DFT results

At the GGA-PBEsol level, GaSc5N6 (P-6m2) shows a conventional cell volume (12 atoms) of 153.5 Å³. At the PET-OMat-S (machine-learned potential) level, TaV3Pd4 (Pmm2) shows a conventional cell volume (Z = 1) of 119.8 Å³.